Calculated properties

We ran HSE06 on a pair made of a substitutional lithium impurity at the aluminum site and a substitutional silicon impurity at the aluminum site in wurtzite AlN and found that its defect magnetic moment μ in the q = 0 state is 1 μ_B and its defect magnetic moment μ in the q = -1 state is 0 μ_B. When Cl on Se's site next to a vacancy of Se in zinc-blende ZnSe in F-43m is calculated with HSE06, the defect magnetic moment μ in the q = +3 state is 0 μ_B. We ran HSE06 on C on O's site next to Si on In's site in bixbyite In2O3 in Ia-3 (remark: C_O–Si_In(+4) has rearranged away from the named sites) and found that its defect magnetic moment μ in the q = +4 state is 1 μ_B. We ran HSE06 on a substitutional zinc impurity at the gallium site in cubic GaSb and found that its defect magnetic moment μ in the q = -1 state is 0 μ_B. When a pair made of a substitutional aluminum impurity at the silicon site and a substitutional lanthanum impurity at the hafnium site in zircon-type HfSiO₄ is calculated with HSE06 (remark: Al_Si–La_Hf can rearrange into a lower defect), the defect magnetic moment μ in the q = -1 state is 1 μ_B. We ran HSE06 on Cu on Ga's site next to Se on As's site in zinc-blende GaAs in F-43m and found that its defect magnetic moment μ in the q = 0 state is 1 μ_B and its defect magnetic moment μ in the q = -1 state is 0 μ_B. When a pair made of a substitutional magnesium impurity at the silicon site and a substitutional titanium impurity at the silicon site in β-Si₃N₄ is calculated with HSE06, the defect magnetic moment μ in the q = 0 state is 0 μ_B, the defect magnetic moment μ in the q = -1 state is 1 μ_B and the defect magnetic moment μ in the q = -2 state is 0 μ_B. We ran HSE06 on a pair made of substitutional boron and a single vacancy in cubic diamond (C) (remark: B_C–v_C(-3) may not be converged) and found that its defect magnetic moment μ in the q = -3 state is 0 μ_B.